| formula | symmetry | theory | remark | result |
|---|---|---|---|---|
| cubic MgSn₃Se₄ | Pm3̄m, #221 | MACE-MPA-0 (machine-learned potential) | - | unit cell volume 209.7 Å³; number of atoms in the cell 8 |
| LaF3 | Pnma | r²SCAN | - | unit cell volume (Z = 4) 228.8 Å³ |
| orthorhombic Hf₂TiIr₂PdZnIn₂ | Amm2, #38 | r²SCAN | - | unit cell volume (Z = 2) 314.1 Å³; volume per atom 17.45 Å³ |
| orthorhombic Fe₃Co | Cmmm, #65 | PET-OMat-S (machine-learned potential) | - | unit cell volume 91.70 Å³; number of atoms in the cell 8; volume per atom 11.46 Å³ |
| orthorhombic Mg₃SSe₂ | Immm, #71 | TPSS | - | unit cell volume 236.6 Å³; number of atoms in the cell 12 |
| β-MoB | - | r²SCAN | - | unit cell volume 82.48 Å³; number of formula units Z 4 |
| AlSbTe | P31m | r2SCANh | - | unit cell volume (9 atoms) 338.2 Å³; volume per atom 37.58 Å³ |
| orthorhombic Mn₃CuPtNi₇ | Pmmm, #47 | HSE06 | doubtful | unit cell volume 146.6 Å³; number of atoms in the cell 12 |
| orthorhombic Rb₂Se₃ | Cmc2₁, #36 | PET-OMat-S (machine-learned potential) | - | unit cell volume 718.1 Å³; number of atoms in the cell 20; volume per atom 35.91 Å³ |
| tetragonal LuTiSi | P4/nmm, #129 | r²SCAN | - | unit cell volume 117.2 Å³; number of formula units Z 2; volume per atom 19.54 Å³ |
| monoclinic Hg₄S₃Se | C2/m, #12 | r²SCAN | - | unit cell volume 349.4 Å³; number of formula units Z 2 |
| wurtzite InSb | - | PBEsol+D3(BJ) | - | unit cell volume (Z = 2) 133.8 Å³; volume per atom 33.45 Å³ |
| monoclinic BaIn₂Sn₃ | C2/m, #12 | r²SCAN | - | unit cell volume 728.6 Å³; number of atoms in the cell 24; volume per atom 30.36 Å³ |
| orthorhombic YZn₄Ga₂ | Cmmm, #65 | PET-OMAD-S (machine-learned potential) | - | unit cell volume (Z = 2) 231.7 Å³; volume per atom 16.55 Å³ |
| MgLa2SiO6 | R-3 | PBEsol | - | unit cell volume (hexagonal axes) 328.3 Å³; number of atoms in the cell 30 |
| monoclinic Bi₂Sb₂SeSTe₄ | Cm, #8 | PET-OMAD-S (machine-learned potential) | - | unit cell volume 611.5 Å³; number of formula units Z 2; volume per atom 30.58 Å³ |
| Lu2Cr6MoN9 | R-3 | HSE06 | - | unit cell volume (hexagonal axes) 535.7 Å³; number of formula units Z 3 |
| tetragonal Zr₄NiGa | P4/mcc, #124 | PBEsol | - | unit cell volume (12 atoms) 225.4 Å³ |
| delafossite YCuO2 | R-3m | r²SCAN | - | unit cell volume (hexagonal axes, 12 atoms) 184.1 Å³; volume per atom 15.34 Å³ |
| monoclinic CsRbAgBi | P2₁/m, #11 | HSE06 | - | unit cell volume (8 atoms) 342.7 Å³ |
| rhombohedral Hf₄Mo₃ | R3̄m, #166 | r²SCAN | - | unit cell volume (hexagonal axes, 21 atoms) 394.9 Å³ |
| rhombohedral BaTaP₂ | R3̄m, #166 | r²SCAN | - | unit cell volume (hexagonal axes) 268.8 Å³; number of formula units Z 3 |
| tetragonal AlNiPt₂ | P4/mmm, #123 | PBEsol | - | unit cell volume (Z = 1) 53.43 Å³ |
| monoclinic ZnCd₄S₂Te₃ | Cm, #8 | PET-OMat-S (machine-learned potential) | - | unit cell volume (20 atoms) 608.3 Å³; volume per atom 30.41 Å³ |